{"formula": "trigonal Ru3RhPt2", "sg": "#156", "case": "(11-20) face, 8.1-Å-thick slab", "xc": "DFT (PBEsol)", "density of states within about 0.2 eV of the Fermi energy [states/eV per atom]": 1.520}
{"formula": "tetragonal PdPt2AgB", "sg": "#123", "xc": "r2SCAN meta-GGA", "calculated band gap [eV]": 0.00}
{"formula": "monoclinic Pd8AuZn2", "sg": "#12", "xc": "r2SCAN meta-GGA", "mean Bader effective charge QB of Pd [e]": -0.12, "mean Bader effective charge QB of Au [e]": -0.18, "mean Bader effective charge QB of Zn [e]": 0.56}
{"formula": "In2Al3P2Sb3", "sg": "R3m", "xc": "PET-MAD-S 1.6 (machine-learned potential)", "remark": "without LO-TO splitting", "ω_max(Γ) [1/cm]": 422}
{"formula": "rhombohedral ScNbC2", "sg": "#166", "xc": "DFT (PBEsol)", "shear modulus μ [GPa]": 173, "E-modulus [GPa]": 418}
{"formula": "Co4AlSe8", "sg": "F-43m", "xc": "r2SCAN meta-GGA", "net spin moment [μ_B/atom]": 0.00}
{"formula": "TiWMoCo", "sg": "Imm2", "xc": "HSE06 hybrid DFT", "remark": "doubtful: the cells may be in different spin or electronic states, so their differences needn't come from the stated change", "volume [Å3/atom]": 14.9}
{"formula": "orthorhombic Mn5GeSi2", "sg": "#38", "xc": "r2SCAN meta-GGA", "Vzz at the Ge nucleus [×10²¹ V/m²]": 8.54, "asymmetry parameter of the electric field gradient at Ge": 0.86, "modulus of the germanium nuclear quadrupole coupling e²Qq/h [MHz]": 40.5, "position of the highest-frequency peak in the germanium NQR spectrum [MHz]": 6.32}
{"formula": "monoclinic In2Al3As5", "sg": "#8", "case": "(010) face, 6.2-Å-thick slab", "xc": "HSE06 hybrid DFT", "calculated band gap [eV]": 0.99}
{"formula": "cubic Sr4Au", "sg": "#221", "xc": "r2SCAN meta-GGA", "interband contribution to ε2 at 0.5 eV": 51, "interband contribution to ε2 at 0.75 eV": 44, "interband contribution to ε2 at 1 eV": 27, "interband contribution to ε2 at 1.25 eV": 22, "interband contribution to ε2 at 1.5 eV": 12, "interband contribution to ε2 at 2 eV": 4.3}
{"formula": "tetragonal Mg2Ir", "sg": "#140", "xc": "r2SCAN meta-GGA", "ħω_p (intraband, unscreened) [eV]": 5.27, "lowest principal unscreened plasma frequency [eV]": 4.51, "energy of the lowest plasmon mode [eV]": 7.68, "−ε′/ε″ (633 nm)": 0.19, "solar-weighted absorptance of an optically thick sample [%]": 46, "daylight transmittance of a 10 nm film [%]": 41}
{"formula": "monoclinic Sr5Ga6O14", "sg": "#14", "xc": "r2SCAN meta-GGA", "percent a-axis strain at 1% volumetric strain": 0.37, "Δb/b (%) per 1% ΔV/V": 0.26, "axial strain εc (%) at a volume strain of 1%": 0.39}
{"formula": "HfZrZn2Ga", "sg": "Amm2", "xc": "r2SCAN meta-GGA", "abs. cross section per particle volume (small sphere in water, 400–700 nm) [μm²/μm³]": 13, "abs. cross section per particle volume (small sphere in water, 700–1350 nm) [μm²/μm³]": 5.5}
{"formula": "orthorhombic SnGeSe2", "sg": "#26", "xc": "r2SCAN meta-GGA", "powder SHG coefficient [pm/V]": 29.3, "max. d_SHG (all polarizations parallel) [pm/V]": 38.7, "Miller δ [pm/V]": 0.013}
{"formula": "tetragonal SrThV2O8", "sg": "#119", "xc": "r2SCAN meta-GGA", "O 2p electron count per atom (filled states)": 4.8, "VBM-referenced center of mass of the occupied O 2p partial DOS [eV]": -1.74}
{"formula": "monoclinic Ge5Se6", "sg": "#12", "xc": "r2SCAN meta-GGA", "interband contribution to ε2 at 3 eV": 21, "interband contribution to ε2 at 5 eV": 6.0}
{"formula": "LaAgSn", "sg": "P63mc", "xc": "r2SCAN meta-GGA", "La 5d electron count per atom (filled states)": 2.1, "La 5d-band center vs. EF (occupied states) [eV]": -2.43, "La 4f electron count per atom (filled states)": 0.2, "La 4f-band center vs. EF (occupied states) [eV]": -1.81, "Ag 4d electron count per atom (filled states)": 9.7, "Ag 4d-band center vs. EF (occupied states) [eV]": -5.28}
{"formula": "amorphous C78H16Si6 at 2.163 g/cm³", "xc": "r2SCAN+rVV10", "remark": "a learned potential made the glass", "Cahill-Pohl minimum thermal conductivity at 300 K [W/(m K)]": 1.8, "Cahill-Pohl minimum thermal conductivity at high temperature [W/(m K)]": 3.1, "longitudinal speed of sound [km/s]": 10.7, "S-wave velocity [km/s]": 6.30}
{"formula": "TaS2", "sg": "R-3m", "case": "-1.6% biaxial strain in the (0001) plane", "xc": "r2SCAN+D3(BJ)", "lowest zone-center optical phonon frequency (negative if imaginary) [1/cm]": 232.0}
{"formula": "cubic Cs2PoCl6", "sg": "#225", "xc": "r2SCAN+rVV10", "ΔEf [eV per atom]": -1.70}
{"formula": "trigonal NaTlPuBr6", "sg": "#163", "xc": "r2SCAN+U", "net spin moment [μ_B/atom]": 0.44}
{"formula": "AuGeAs2", "sg": "C2/m", "case": "at 20 GPa", "xc": "PET-OMAD-S (machine-learned potential)", "remark": "doubtful: it relaxed to a cell whose proportions differ from the given one's by over 8%; without LO-TO splitting", "ω_max(Γ) [1/cm]": 256}
{"formula": "YBiCu2Te4", "sg": "P2/m", "xc": "mBJ", "50th-percentile optical transition energy [eV]": 3.105}
{"formula": "monoclinic Pb3ZrTiSnO9", "sg": "#8", "case": "-1.5% biaxial strain parallel to (010)", "xc": "AM05", "electron effective mass [m_e]": 0.38}